{"compound": "La2Rh5P2", "space_group": "P4/mmm", "method": "DFT-r2SCAN", "worst-axis ρ0λ [×10⁻¹⁶ Ω m²]": 28.1}
{"compound": "La₂In₂Sn", "space_group": "#63", "method": "DFT-r2SCAN", "worst-axis ρ0λ [×10⁻¹⁶ Ω m²]": 90.9, "spin polarization of the current [%]": 17}
{"compound": "Pt3Si4", "space_group": "C2/m", "method": "DFT-r2SCAN", "worst-axis ρ0λ [×10⁻¹⁶ Ω m²]": 17.5}
{"compound": "Y2Hf3Si4", "space_group": "P21/c", "method": "DFT-r2SCAN", "worst-axis ρ0λ [×10⁻¹⁶ Ω m²]": 31.5}
{"compound": "Sr₂Pt₂Sn₃", "space_group": "#12", "method": "DFT-r2SCAN", "worst-axis ρ0λ [×10⁻¹⁶ Ω m²]": 27.8}
{"compound": "Nd12Re5C15", "space_group": "P-62m", "method": "DFT-r2SCAN", "worst-axis ρ0λ [×10⁻¹⁶ Ω m²]": 103}
{"compound": "La₂Pd₃CuSn₄", "space_group": "#115", "method": "DFT-r2SCAN", "worst-axis ρ0λ [×10⁻¹⁶ Ω m²]": 22.0}
{"compound": "Ta₂Nb₄Mo", "space_group": "#2", "method": "DFT-r2SCAN", "worst-axis ρ0λ [×10⁻¹⁶ Ω m²]": 6.57}